{"formula": "KSeO2F (potassium fluoroselenite)", "sg": "P21/m", "xc": "SevenNet-0 (machine-learned potential)", "volume of the conventional unit cell [Å³]": 201.1, "number of atoms in the cell": 10, "volume per atom [Å³]": 20.11}
{"formula": "SiP2N4S", "sg": "P-3", "xc": "r²SCAN+rVV10", "conventional cell volume (Z = 6) [Å³]": 639.4}
{"formula": "1T-titanium ditelluride", "sg": "P-3m1", "xc": "MACE-MPA-0 (machine-learned potential)", "cell volume [Å³]": 83.65, "number of atoms in the cell": 3}
{"formula": "Cs2NaAgF6", "sg": "Fm-3m", "xc": "MS-B86bl", "unit cell volume [Å³]": 762.5, "number of atoms in the cell": 40}
{"formula": "GaAl2B2N5", "sg": "Imm2", "xc": "DFT (PBEsol)", "unit cell volume (Z = 2) [Å³]": 172.5}
{"formula": "CrMoO6", "sg": "P4/mmm", "xc": "DFT (PBE)", "volume of the conventional unit cell (Z = 1) [Å³]": 104.3}
{"formula": "BaSr2SnO5", "sg": "Immm", "xc": "r2SCAN meta-GGA", "volume of the conventional unit cell (Z = 2) [Å³]": 290.0, "volume per atom [Å³]": 16.11}
{"formula": "bcc nickel", "xc": "DFT (PBEsol)", "unit cell volume [Å³]": 20.90, "number of atoms in the cell": 2}